DFT results

PtGe2 (Fm-3m) | isotropic Eliashberg theory in PBEsol | isotropic Eliashberg Tc 2.4 K
hexagonal PtRhLa2P2 (P-6m2) | isotropic Eliashberg theory in PBEsol | isotropic Eliashberg Tc 0.8 K
cubic RhLi2Si (F-43m) | isotropic Eliashberg theory in PBEsol | isotropic Eliashberg Tc 0.6 K
tetragonal Co4ScYSi2B2 (P4/mmm) | isotropic Eliashberg theory in PBEsol | isotropic Eliashberg Tc 0.0 K